{"formula": "tetragonal Mo5 Nb1 Pt2", "sg": "P-4m2, #115", "case": "Pd replacing Pt, site fraction 1/8", "xc": "HSE", "substitution energy [eV]": 0.91}
{"formula": "cubic Ag3 Pt1", "sg": "Pm-3m, #221", "case": "Mg replacing Ag, site fraction 1/24", "xc": "GGA-PBEsol", "substitution energy [eV]": -1.59}
{"formula": "tetragonal As3 Ca2 Rh4 Ti1", "sg": "P-4m2, #115", "case": "P replacing As (4-fold site), site fraction 1/9", "xc": "GGA-PBEsol", "substitution energy [eV]": -0.41}
{"formula": "Ni5InSe", "sg": "P4/mmm", "case": "Br substituting for Se, 1 in 4", "xc": "PET-OMAD-S (machine-learned potential)", "substitution energy [eV]": 2.04}
{"formula": "rock-salt aluminium nitride", "case": "Ag replacing Al, site fraction 1/27", "xc": "WC", "remark": "doubtful: it includes the strain energy of another functional's geometry", "substitution energy [eV]": 7.95}
{"formula": "Y2RuNi3Ga4", "sg": "P-4m2", "case": "Sn substituting for Ga (site 2 of 3), 1 in 16", "xc": "GGA-PBEsol", "substitution energy [eV]": 0.28}
{"formula": "tetragonal Ga3 In4 Sb7", "sg": "I-4m2, #119", "case": "Al replacing Ga (site 2 of 2), site fraction 1/6", "xc": "GGA-PBEsol", "substitution energy [eV]": 0.01}
{"formula": "tetragonal Hf1 Ni2 Si2", "sg": "I4/mmm, #139", "case": "Al replacing Ni, site fraction 1/10", "xc": "PET-OMat-S (machine-learned potential)", "substitution energy [eV]": 0.91}
{"formula": "tetragonal Al4 Ni2 Rh1 Ru1", "sg": "P4/mmm, #123", "case": "Co replacing Ru, site fraction 1/4", "xc": "optB86b-vdW", "remark": "doubtful: it includes the strain energy of another functional's geometry", "substitution energy [eV]": 0.35}
{"formula": "orthorhombic ZnSiN2", "sg": "Pna21", "case": "Cu substituting for Zn, 1 in 8", "xc": "r²SCAN+D4", "substitution energy [eV]": 2.31}
{"formula": "ZnGePAs", "sg": "I212121", "case": "B substituting for Ge, 1 in 8", "xc": "r²SCAN+D3(BJ)", "substitution energy [eV]": 0.97}
{"formula": "monoclinic Fe1 Mn3 P2", "sg": "Pm, #6", "case": "Cu replacing Fe, site fraction 1/4", "xc": "PET-OMat-S (machine-learned potential)", "substitution energy [eV]": 1.17}
{"formula": "Bi1 I2 O2 Y1", "case": "Br replacing I (next to 1 Bi, 4 I, 4 O and 4 Y) in a sheet, site fraction 1/8", "xc": "MACE-MPA-0 (machine-learned potential)", "substitution energy [eV]": -0.57}
{"formula": "Y6P3TeSe2", "sg": "P-1", "case": "As substituting for P (site 2 of 2), 1 in 9", "xc": "r²SCAN+SOC", "remark": "doubtful: it includes the strain energy of another functional's geometry", "substitution energy [eV]": 0.20}
{"formula": "monoclinic Au3 Cu1 Mg1", "sg": "C2/c, #15", "case": "Pb replacing Mg, site fraction 1/6", "xc": "WC", "remark": "doubtful: it includes the strain energy of another functional's geometry", "substitution energy [eV]": 1.98}
{"formula": "orthorhombic Ba1 Cu3 O4", "sg": "Cmmm, #65", "case": "Co replacing Cu (site 2 of 2), site fraction 1/12", "xc": "vdW-DF-cx", "remark": "doubtful: it includes the strain energy of another functional's geometry", "substitution energy [eV]": -0.28}
{"formula": "tetragonal Te1 Y5", "sg": "P4/mmm, #123", "case": "P replacing Te, site fraction 1/4", "xc": "DFT-LDA", "remark": "doubtful: it includes the strain energy of another functional's geometry", "substitution energy [eV]": 0.14}
{"formula": "Pd2NiZn", "sg": "Fm-3m", "case": "Pt substituting for Pd, 1 in 16", "xc": "GGA-PBEsol", "substitution energy [eV]": -0.07}
{"formula": "monoclinic Al3 Ga2 In3 P8", "sg": "Cm, #8", "case": "Tl replacing In (site 2 of 3), site fraction 1/6", "xc": "HSE", "remark": "doubtful: it includes the strain energy of another functional's geometry", "substitution energy [eV]": 1.06}
{"formula": "tetragonal Ca1 Cu1 O2", "sg": "P4/mmm, #123", "case": "Sc replacing Cu, site fraction 1/8", "xc": "HSE", "remark": "doubtful: it includes the strain energy of another functional's geometry", "substitution energy [eV]": -5.50}
{"formula": "KTlO2", "sg": "R-3m", "case": "S substituting for O, 1 in 26", "xc": "HSE", "substitution energy [eV]": 1.51}
{"formula": "Sc6SiSe3S2", "sg": "C2/m", "case": "Bi substituting for Sc (site 2 of 2), 1 in 18", "xc": "r²SCAN+D3(BJ)", "remark": "doubtful: it includes the strain energy of another functional's geometry", "substitution energy [eV]": 4.65}
{"formula": "monoclinic Cu8 Ru3", "sg": "C2/m, #12", "case": "Ag replacing Ru (next to 11 Cu and 1 Ru), site fraction 1/9", "xc": "DFT-LDA", "remark": "doubtful: it includes the strain energy of another functional's geometry", "substitution energy [eV]": -0.40}
{"formula": "K3Ir2O6", "sg": "R-3", "case": "Rb substituting for K, 1 in 12", "xc": "r²SCAN+SOC", "remark": "doubtful: it includes the strain energy of another functional's geometry", "substitution energy [eV]": 0.14}
{"formula": "Rh3Ga4", "sg": "R-3m", "case": "Au substituting for Rh (14-fold site), 1 in 12", "xc": "PET-MAD-S 1.6 (machine-learned potential)", "substitution energy [eV]": 1.37}
{"formula": "monoclinic Ba3 Ge4 In2", "sg": "C2/m, #12", "case": "As replacing Ge (next to 3 In), site fraction 1/12", "xc": "SevenNet-l3i5 (machine-learned potential)", "substitution energy [eV]": -0.70}
{"formula": "tetragonal Al2 In1 Ti3", "sg": "P4/mmm, #123", "case": "Mo replacing Ti (next to 8 Al and 4 Ti), site fraction 1/12", "xc": "GGA-PBEsol", "substitution energy [eV]": 0.47}
{"formula": "tetragonal Ag2 Mg1 S4 Ti1", "sg": "I-4, #82", "case": "Br replacing S, site fraction 1/16", "xc": "r²SCAN", "substitution energy [eV]": 0.48}
{"formula": "cubic Cr4 Sc1 Ta1", "sg": "F-43m, #216", "case": "Zr replacing Sc, site fraction 1/4", "xc": "r²SCAN+SOC", "substitution energy [eV]": -0.40}
{"formula": "tetragonal Ni1 P2 Zr1", "sg": "P4/nmm, #129", "case": "S replacing P (8-fold site), site fraction 1/16", "xc": "GGA-PBEsol", "substitution energy [eV]": 0.11}
{"formula": "cubic Hf1 K2 O6 Ta1", "sg": "Fm-3m, #225", "case": "La replacing K, site fraction 1/8", "xc": "DFT-LDA", "remark": "doubtful: it includes the strain energy of another functional's geometry", "substitution energy [eV]": -8.13}
{"formula": "HfZrCS", "sg": "P-3m1", "case": "Se substituting for S, 1 in 8", "xc": "r²SCAN+SOC", "remark": "doubtful: it includes the strain energy of another functional's geometry", "substitution energy [eV]": 0.83}